First-principles data

Ba2MgZrS5 (space group Cmc21) by r²SCAN+rVV10 and r²SCAN -> position of the strongest infrared absorption band 228 cm-1, integrated intensity of the strongest infrared absorption band 1067 km/mol, total IR intensity 4769 km/mol, max. polar LO freq. 428 cm-1
1T-SnSe2 (space group P-3m1), Te substituting for Se, 1 in 18 by r²SCAN+D3(BJ) -> cell length a 3.842 Å, unit-cell edge length c 6.265 Å, average distance from the impurity site to the 3 nearest atoms 2.886 Å, change in cell volume per atom 1.608 %
YAuGa2 (space group Cmcm) by r2SCAN -> unscreened plasma energy of the conduction electrons 4.12 eV, minimum unscreened plasma energy over polarizations 3.87 eV, lowest bulk plasmon energy 13.95 eV, solar absorptance at zero transmittance 43 %, light transmittance τ_v of a 10 nm layer 18 %, energy width ΔE of the hyperbolic window 0.00 eV
HgZnTe2 (space group P3m1) by r2SCAN -> cell length a 4.469 Å, unit-cell edge length c 14.80 Å
Cd2GeP4 (space group Pnma), S on P's site, site 4c at 0.1 0.25 0.96, in the growth that favours it most by r²SCAN with HSE06 band edges (remark: further charges may be stable) -> E_form at the VBM (q = +1) 0.08 eV, E_form at the VBM (q = -1) 2.50 eV
cesium tetraazidopalladate(II) (Cs2Pd(N3)4) (space group P21/c), V_Cs, atomic chemical potentials pinned by the products of host decomposition by r²SCAN with HSE06 band edges (remark: further charges may be stable) -> midgap formation energy 3.11 eV
non-crystalline Si0.926C0.074:H (5 at.% H, 2.243 g/cm3) by r²SCAN+rVV10 (remark: a learned potential made the glass) -> phonon heat capacity C_v(500 K) in the harmonic approximation 0.867 kJ/(kg K), phonon heat capacity C_v(600 K) in the harmonic approximation 0.893 kJ/(kg K)
Ca3YZr2N6 (space group C2/m) by PET-MAD-S 1.6 (machine-learned potential) (remark: without LO-TO splitting) -> maximum zone-center phonon frequency (no LO-TO splitting) 600 cm-1